DFT results

1. Zn3CoFe8O16 (space group R3m), gap: HSE06, wavelength: 365, period: 100, width: 30, height: 150: r2SCAN+U with the gap of HSE06, with independent particles film n at 365 nm 2.61, film k at 365 nm 0.29